DFT results

Q: What does r2SCAN+SOC give for electrons as charge carriers in monoclinic As4 Hf2 Ni2 Pd2 Ti1 in Pm (remark: The undoped crystal's own electrons and holes change the coefficient by 10 μV/K or more up to 10²⁰ per cm³ at 300 K, up to 10²¹ at 600 K and up to 10²¹ at 900 K, and the second set's often at heavier doping and lower temperature too. Those values hang on the overlap, and on giving electrons and holes the same relaxation time. r2SCAN can close a real gap. HSE06 gives these bands no gap)?
A: The highest power factor normalised by the relaxation time at room temperature is 6.8 ×10¹⁰ W/(m K² s), the highest power factor normalised by the relaxation time at 600 K is 10 ×10¹⁰ W/(m K² s) and the highest power factor normalised by the relaxation time at 900 K is 6.3 ×10¹⁰ W/(m K² s).

Q: What does r2SCAN give for monoclinic Ba1 Mo3 O10 in P2_1/c?
A: The distance to the convex hull is 6 meV per atom, the cohesive energy of the solid is 5.74 eV/atom and the density is 5.00 g/cm³.

Q: What does r2SCAN+rVV10 give for a cubic InSb(111)A/orthorhombic Ca2Ge(001) stack?
A: The work of separation W_sep is 1.31 J m⁻², the minimum distance across the interface d_min is 2.64 Å and the interfacial dipole shift is 1.15 eV.

Task: estimate the PET-OMAD-S (machine-learned potential) result for In4P3Bi in I-42m.
Answer: cell volume per atom 28.0 Å3/atom

Task: estimate the r2SCAN result for orthorhombic Au6 Ca5 In1 in Immm.
Answer: cell volume per atom 22.8 Å3/atom

Task: estimate the r2SCAN result for rhombohedral Cu3 Se8 in R-3.
Answer: number of 3d electrons per copper atom in filled states 9.6, mean energy of the filled copper 3d states measured from the Fermi level -2.95 eV, number of 4p electrons per selenium atom in filled states 4.3 and mean energy of the filled selenium 4p states measured from the Fermi level -3.47 eV

Task: estimate the r2SCAN+U result for triclinic Ca2 Cl2 Ni1 O10 Te4 in P-1.
Answer: average second-order on-site IFC of Ca atoms 115 N/m, average second-order on-site IFC of Ni atoms 188 N/m, average second-order on-site IFC of Te atoms 451 N/m, average second-order on-site IFC of Cl atoms 43 N/m and average second-order on-site IFC of O atoms 217 N/m

Q: What does r2SCAN give for Ca3MgAg4 in P4/mmm?
A: The partial DOS of Ca 3d states at EF per eV and Ca atom is 0.57 and the partial DOS of Ag 4d states at EF per eV and Ag atom is 0.026.

Task: estimate the r2SCAN0 result for monoclinic Ca3 O9 Si2 Zr1 in P2_1/c.
Answer: unit cell dimension a 7.345 Å, b 10.134 Å, unit-cell parameter c 10.391 Å and lattice angle β 91.11 °

Q: What does r2SCAN give for monoclinic C3 S6 Ta6 Zr1 in C2/m?
A: The shortest Ta–C distance is 2.21 Å, the shortest Ta–S distance is 2.54 Å and the shortest Zr–S distance is 2.55 Å.

Q: What does r2SCAN and PBEsol+U give for GaCr3TiSe8 in R3m?
A: The largest longitudinal piezoelectric stress constant is 0.16 C/m², the highest longitudinal piezoelectric charge constant d is 2.3 pC/N, the largest shear component of the piezoelectric strain tensor is 5.5 pC/N, the absolute hydrostatic piezoelectric constant dh is 0.3 pC/N, the longitudinal g_max is 16.9 mV m/N and the maximum piezoelectric coupling k² for the thickness mode is 0.2 %.

Task: estimate the HSE06 result for Te on Hf's site in amorphous HfO2 (remark: this method missed its lab check; a learned potential made the glass).
Answer: σ[ε_vert(+2→+1) − E_VBM] over sites 0.26 eV, σ[ε_vert(+1→+2) − E_VBM] over sites 0.32 eV, σ[ε_vert(+1→0) − E_VBM] over sites 0.12 eV, σ[ε_vert(0→+1) − E_VBM] over sites 0.31 eV and σ[ε_vert(-1→0) − E_VBM] over sites 0.63 eV

Task: estimate the r2SCAN result for a neutral O vacancy in BiTiRuO6 in P312.
Answer: ΔM_tot per vacancy 2 Bohr magnetons

Task: estimate the r2SCAN+rVV10 result for triclinic Ge1 Rb1 S5 Ta1 in P-1.
Answer: C24 -6.7 GPa, C25 0.6 GPa, C26 -1.9 GPa, C34 -17.7 GPa, C35 1.4 GPa and C36 -1.5 GPa

Task: estimate the HSE06 result for orthorhombic Bi1 F11 Y2 in Ibam.
Answer: calculated lowest direct bandgap 3.32 eV, calculated Eg (with SOC) 3.33 eV and calculated Eg^dir (with SOC) 3.37 eV

Task: estimate the PBEsol result for tetragonal Al6 Ba1 Cu1 in P4/mmm.
Answer: frequency of the lowest Γ-point optical mode (negative values denote imaginary frequencies) 85.72 cm^-1, phonon-limited basal-plane resistivity at room temperature 12.25 μΩ·cm, phonon-limited resistivity along the c axis at room temperature 33.03 μΩ·cm, electron-phonon coupling constant λ 0.288 and mean free path of electrons at room temperature 13.18 nm

Task: estimate the r2SCAN result for the (100) surface of rutile VO2 in P42/mnm (4.5 Å film).
Answer: E_surf 0.92 J m⁻²

Q: What does r2SCAN give for orthorhombic C1 Ti1 V3 in Pnma?
A: The worst-axis resistivity scaling figure of merit ρ0 × λ is 47.2 ×10⁻¹⁶ Ω m².

Task: estimate the r2SCAN result for orthorhombic Nb1 Ni1 Pt6 in Fmmm.
Answer: principal EFG component Vzz at the Nb site 4.96 ×10²¹ V/m², asymmetry parameter of the electric field gradient at Nb 0.07, absolute value of eQV_zz/h at the niobium nucleus 38.4 MHz, highest Nb NQR frequency 6.40 MHz and principal EFG component Vzz at the Ni site -4.17 ×10²¹ V/m²

Q: What does r2SCAN give for Pd3Cu3B in Fd-3m?
A: The average Bader charge of Pd is -0.17 e, the average Bader charge of Cu is 0.11 e and the average Bader charge of B is 0.20 e.

Q: What does r2SCAN with HSE06 band edges give for an O vacancy defect in triclinic Hf3 Lu4 O12 in P-1 (2i Wyckoff site with reduced coordinates (0.17, 0.43, 0.57)) (remark: further charges may be stable)?
A: The number of unpaired electrons per defect of charge +2 is 0.00, the number of unpaired electrons per defect of charge +1 is 1 and the number of unpaired electrons per defect of charge 0 is 0.00.

Task: estimate the r2SCAN result for monoclinic Mn1 Pd4 Sb1 in C2/m.
Answer: ħω_p 4.16 eV, vF,rms 5.30 ×10⁵ m/s, electrical resistivity times electron MFP 16.2 ×10⁻¹⁶ Ω m², ωp,min 3.93 eV, plasma frequency along the direction where it is highest 4.55 eV and resistivity scaling figure of merit ρλ for the best axis 14.0 ×10⁻¹⁶ Ω m²

Task: estimate the r2SCAN result for orthorhombic Cs3 Pb4 Pd1 in Pmmn.
Answer: principal EFG component Vzz at the Pd site -3.55 ×10²¹ V/m², asymmetry parameter of the electric field gradient at Pd 0.52, absolute value of eQV_zz/h at the palladium nucleus 56.7 MHz and highest Pd NQR frequency 16.2 MHz

Task: estimate the r2SCAN result for orthorhombic As2 C1 V4 in Pbam.
Answer: average Bader charge of V 1.08 e, average Bader charge of C -1.89 e and average Bader charge of As -1.22 e

Task: estimate the r2SCAN result for C15 YbRh2.
Answer: interband imaginary permittivity ε″ at 3 eV 12 and interband imaginary permittivity ε″ at 5 eV 5.7

Q: What does r2SCAN+U give for triclinic Cr1 O24 P6 Sb2 V3 in P1?
A: The d ln M/d ln V is 0.02 and the bulk modulus (K) is 79.2 GPa.

Q: What does r2SCAN give for monoclinic O12 Se3 W1 in C2 (remark: doubtful)?
A: The orientationally averaged effective hole mass (harmonic average) is 2.140 m0.

Q: What does HSE06+SOC give for Ta3Ru5B2 in P4/mbm?
A: The undoped a-axis Seebeck coefficient at room temperature is 11 uV/K, the undoped a-axis Seebeck coefficient at 600 K is 25 uV/K, the undoped a-axis Seebeck coefficient at 900 K is 46 uV/K, the intrinsic Seebeck coefficient along the c axis at room temperature is -7 uV/K, the intrinsic Seebeck coefficient along the c axis at 600 K is -12 uV/K and the intrinsic Seebeck coefficient along the c axis at 900 K is -15 uV/K.

Q: What does r2SCAN+rVV10 give for monoclinic Cs1 S8 Tl2 U3 in Cm?
A: The electron band mass is 2.60 m0.

Task: estimate the r2SCAN result for Hf3Ru4Ga in Pmmm (remark: metallic, and in good metals electrons carry most of the heat).
Answer: Pugh ratio (K/G) 2.14, longitudinal elastic wave velocity (vl) 5.13 km s⁻¹, vt 2.75 km s⁻¹, average acoustic velocity 3.07 km s⁻¹, Debye temperature (ΘD) 363 K and minimal lattice thermal conductivity (k_min) 0.93 W m⁻¹ K⁻¹

Task: estimate the r2SCAN result for Y4NiPt3 in Pmm2.
Answer: interband imaginary permittivity ε″ at 3 eV 11 and interband imaginary permittivity ε″ at 5 eV 7.2

Q: What does PBEsol give for ZnGaAlSe3Te in P1?
A: The static εr is 10.7.